Calculated properties

crystal; space group; system; theory; electric quadrupole splitting at the gold nucleus [mm/s]
YPt4Au; F-43m, cubic; 197Au Mössbauer spectrum; r²SCAN; 0.00